DFT results

Fe1 Ge3 V12 (Pmmm); r²SCAN; nearest neighbours (V–V) 2.20 Å; nearest neighbours (V–Fe) 2.59 Å; nearest neighbours (V–Ge) 2.61 Å
Cl6 Cr1 Mn1 Tl1 (P312); r2SCAN+U+rVV10; nearest neighbours (Cr–Cl) 2.36 Å; nearest neighbours (Mn–Cl) 2.53 Å; nearest neighbours (Tl–Cl) 3.14 Å
Ir5 Ni2 Rh2 (C2/m); r²SCAN; nearest neighbours (Rh–Rh) 2.60 Å; nearest neighbours (Ni–Ir) 2.61 Å; nearest neighbours (Ir–Ir) 2.65 Å
Br2 Eu1 H6 N2 (C2/m); r2SCAN+rVV10; nearest neighbours (N–H) 1.02 Å; nearest neighbours (H–Br) 2.59 Å; nearest neighbours (Eu–N) 2.63 Å
Ba1 Fe4 O7 Tm1 (P21); r2SCAN+U; nearest neighbours (Fe–O) 1.88 Å; nearest neighbours (Tm–O) 2.20 Å; nearest neighbours (Ba–O) 2.72 Å
O4 Ta1 Zr1 (P21/c); r²SCAN; nearest neighbours (Ta–O) 2.01 Å; nearest neighbours (Zr–O) 2.09 Å
Ca1 Co1 Sr1 (C2/m); r2SCAN+rVV10; nearest neighbours (Co–Co) 2.25 Å; nearest neighbours (Ca–Co) 2.94 Å; nearest neighbours (Sr–Co) 3.02 Å
Eu1 F1 Sb1 Zn1 (P4/nmm); r²SCAN; nearest neighbours (Eu–F) 2.52 Å; nearest neighbours (Zn–Sb) 2.72 Å
C12H11IO (P-1); r2SCAN+rVV10; nearest neighbours (C–H) 1.08 Å; nearest neighbours (C–C) 1.33 Å; nearest neighbours (C–O) 1.43 Å; nearest neighbours (C–I) 2.09 Å
Co3 Mn1 Si4 U2 (P-4m2); r²SCAN; nearest neighbours (Co–Si) 2.27 Å; nearest neighbours (Mn–Si) 2.38 Å; nearest neighbours (U–Co) 2.99 Å
Fe1 Mn1 Si1 (P3m1); r²SCAN; nearest neighbours (Fe–Si) 2.37 Å; nearest neighbours (Mn–Si) 2.39 Å; nearest neighbours (Mn–Mn) 2.40 Å
Ag2 Ba3 Zn1 (P4/mmm); r²SCAN; nearest neighbours (Ba–Zn) 3.52 Å; nearest neighbours (Ba–Ag) 3.54 Å
CaU3P4 (Cmmm); r²SCAN; nearest neighbours (U–P) 2.80 Å; nearest neighbours (Ca–P) 2.90 Å
Ba2TbInSe5 (Cmc21); r2SCAN+rVV10; nearest neighbours (In–Se) 2.52 Å; nearest neighbours (Tb–Se) 2.76 Å; nearest neighbours (Ba–Se) 3.26 Å
Al1 Na3 O8 P2 (C2/m); r²SCAN; nearest neighbours (P–O) 1.51 Å; nearest neighbours (Al–O) 1.87 Å; nearest neighbours (Na–O) 2.25 Å
C14H15FN2O2S (P-1); r2SCAN+rVV10; nearest neighbours (C–S) 1.69 Å
Au2 Ba6 Cu1 Rh1 (R3); r²SCAN; nearest neighbours (Ba–Rh) 3.06 Å; nearest neighbours (Ba–Au) 3.28 Å; nearest neighbours (Ba–Cu) 3.32 Å
Fe1 Mn1 Pd6 (P4/mmm); r²SCAN; nearest neighbours (Fe–Pd) 2.72 Å; nearest neighbours (Pd–Pd) 2.72 Å; nearest neighbours (Mn–Pd) 2.74 Å
C12H11HgI2N3O2 (P-1); r2SCAN+rVV10; nearest neighbours (N–H) 1.01 Å; nearest neighbours (C–H) 1.08 Å; nearest neighbours (C–O) 1.23 Å; nearest neighbours (C–N) 1.33 Å; nearest neighbours (Hg–N) 2.51 Å; nearest neighbours (Hg–I) 2.66 Å
Br2 Cl4 Cs2 Ta1 (I4/mmm); r2SCAN+rVV10; nearest neighbours (Ta–Cl) 2.41 Å; nearest neighbours (Ta–Br) 2.59 Å; nearest neighbours (Cs–Cl) 3.68 Å
ScOF (scandium oxide fluoride) (Pmmn); r2SCAN+rVV10; nearest neighbours (Sc–O) 2.05 Å; nearest neighbours (Sc–F) 2.10 Å
Ce1 O12 Sr3 Ti4 (Pm); r2SCAN+U; nearest neighbours (Ti–O) 1.96 Å; nearest neighbours (Ce–O) 2.47 Å; nearest neighbours (Sr–O) 2.57 Å
Br6 Cr1 Ge2 (C2/m); r2SCAN+U+rVV10; nearest neighbours (Cr–Br) 2.52 Å; nearest neighbours (Ge–Br) 2.59 Å
LiGaSnO4 (Imma); r²SCAN; nearest neighbours (Li–O) 1.97 Å; nearest neighbours (Ga–O) 2.00 Å; nearest neighbours (Sn–O) 2.06 Å